First-principles data

| Compound | Symmetry | Theory | Remark | Result |
|---|---|---|---|---|
| WS4 | Cm | r²SCAN+rVV10 | - | unit cell volume (Z = 6) 621.3 Å³ |
| LuNi2In7 | I4/mmm | r²SCAN | - | unit cell volume (Z = 2) 420.8 Å³ |
| BiInSnO6 | P42nm | r²SCAN | - | unit cell volume (Z = 2) 232.2 Å³ |
| HfZr4 | Imma | r²SCAN | - | unit cell volume (20 atoms) 460.2 Å³; volume per atom 23.01 Å³ |
| CsIO4 | Pnma | r²SCAN | - | unit cell volume 509.0 Å³; number of atoms in the cell 24 |
| V2Ir3 | I4/mmm | LDA | - | unit cell volume 136.7 Å³; number of atoms in the cell 10; volume per atom 13.67 Å³ |
| LiCdO2 | R-3m | GGA-PBEsol | - | unit cell volume (hexagonal axes) 130.0 Å³; number of formula units Z 3 |
| V5Mo | Cmmm | LDA | - | unit cell volume 155.5 Å³; number of atoms in the cell 12; volume per atom 12.96 Å³ |
| AcH2I3 | C2/m | r²SCAN+rVV10 | - | unit cell volume 916.1 Å³; number of atoms in the cell 24; volume per atom 38.17 Å³ |
| baryte (BaSO4) | - | revPBE | - | unit cell volume (Z = 4) 379.2 Å³ |
| RhPdGa | I4mm | PET-OMAD-S (machine-learned potential) | - | unit cell volume (Z = 2) 83.19 Å³ |
| BaCa3Sr4Cd8 | R3m | r²SCAN | - | unit cell volume (hexagonal axes) 1755 Å³; number of atoms in the cell 48; volume per atom 36.55 Å³ |
| NbNi2 | Fmmm | GGA-PBEsol | doubtful: it relaxed to a cell whose proportions differ from the given one's by over 8% | unit cell volume (Z = 4) 153.7 Å³ |
| Pu2ZnPd3 | R-3m | GGA-PBEsol | - | unit cell volume (hexagonal axes, 18 atoms) 322.3 Å³ |
| ZnVF4 | I4_1md | r²SCAN | - | unit cell volume (Z = 4) 287.0 Å³ |
| Ga3Al2BAs6 | Cm | r²SCAN | - | unit cell volume (Z = 2) 509.6 Å³ |